{"formula": "CuBi2O4", "sg": "I4cm, no. 108", "xc": "DFT-r2SCAN", "volume of the unit cell (28 atoms) [Å³]": 434.3}
{"formula": "Ni3Nb", "sg": "Pmmn, no. 59", "xc": "r2SCAN+rVV10", "volume of the unit cell [Å³]": 95.44, "number of atoms in the cell": 8}
{"formula": "Ta4NbS8", "sg": "P63/mmc", "xc": "DFT-r2SCAN", "volume of the unit cell [Å³]": 486.2, "number of formula units Z": 2}
{"formula": "Sn2CdBaF8", "sg": "P2/m, no. 10", "xc": "r2SCAN+rVV10", "volume of the unit cell [Å³]": 196.7, "number of formula units Z": 1}
{"formula": "AlGaS3", "sg": "C2/m, no. 12", "xc": "DFT-PBEsol", "volume of the unit cell [Å³]": 380.7, "number of atoms in the cell": 20}
{"formula": "monoclinic KO3Cl", "sg": "P21/m, no. 11", "xc": "SevenNet-l3i5 (machine-learned potential)", "volume of the unit cell (Z = 2) [Å³]": 186.7}
{"formula": "K2RbCsS2", "sg": "P4mm, no. 99", "xc": "DFT-PBEsol", "volume of the unit cell [Å³]": 201.9, "number of formula units Z": 1}
{"formula": "MnCuCl3I", "sg": "P1, no. 1", "xc": "DFT-PBEsol", "volume of the unit cell [Å³]": 176.2, "number of atoms in the cell": 6, "volume per atom [Å³]": 29.36}
{"formula": "greenockite (CdS)", "xc": "r2SCAN+rVV10", "volume of the unit cell [Å³]": 100.2, "number of formula units Z": 2}
{"formula": "TaAgCl7", "sg": "P1, no. 1", "xc": "r2SCAN+rVV10", "volume of the unit cell (Z = 2) [Å³]": 453.2, "volume per atom [Å³]": 25.18}
{"formula": "Pu3HgRb4S8", "sg": "R-3m, no. 166", "xc": "r2SCAN+rVV10", "volume of the unit cell (hexagonal axes) [Å³]": 1326, "number of atoms in the cell": 48}
{"formula": "zircon-type VTbO4", "xc": "DFT (LDA)", "volume of the unit cell (24 atoms) [Å³]": 309.4, "volume per atom [Å³]": 12.89}